{"formula": "Ca4Bi6O13", "sg": "Amm2", "xc": "DFT-HSE06", "frequency of the lowest Γ-point optical mode (negative values denote imaginary frequencies) [1/cm]": 39.41}
{"formula": "Rh₅Zn₂Sn", "sg": "I4/mmm", "xc": "DFT-r2SCAN", "stiffness coefficient c11 [GPa]": 304, "stiffness coefficient c12 [GPa]": 139, "stiffness coefficient c13 [GPa]": 187, "stiffness coefficient c33 [GPa]": 244, "stiffness coefficient c44 [GPa]": 129, "stiffness coefficient c66 [GPa]": 93.2}
{"formula": "Ti₃RuO₈", "sg": "Immm", "xc": "DFT-r2SCAN", "remark": "has imaginary modes; without LO-TO splitting", "highest Γ-point phonon frequency [1/cm]": 794}
{"formula": "RbSm3F10", "sg": "Fm-3m", "xc": "DFT-r2SCAN", "ε_∞": 2.39, "ionic contribution to the dielectric constant": 6.11, "refractive index n": 1.55, "birefringence": 0.000, "sub-gap reflectivity R": 0.046, "electronic polarisability [Å³ per formula unit]": 15.8}